Compound  Space group  Case  Functional  Remark  Result
orthorhombic EuAg2SiS4  I222  -  DFT-r2SCAN  -  electron effective mass for density of states calculations 0.22 m₀; electron effective density of states (Nc) at 300 K 2.6e+18 cm^-3; energy separation to the next conduction band of the same spin 0.96 eV; spin splitting between the conduction band edges 0.05 eV; density-of-states mass m_d* for holes 41 m₀; effective DOS N_v (T = 300 K) 6.6e+21 cm^-3
NiO(100) covered by TaN(11-20) [P-62m]  -  -  r2SCAN+rVV10 with HSE06 band edges  this method failed a lab check: a barrier's change between two metals on one substrate  Schottky barrier to the conduction band 3.27 eV; Schottky barrier to the valence band 1.35 eV
monoclinic C11H12N2O2  P21  -  r2SCAN+rVV10  -  hole eff. mass (a direction) 1.6 m₀; hole effective mass along the b axis 16 m₀; hole effective mass perpendicular to the ab plane 18 m₀
LaTi0.75Cr0.25O3  Pnma  random alloy  r2SCAN+U  -  mean atomic volume 12.4 A^3/atom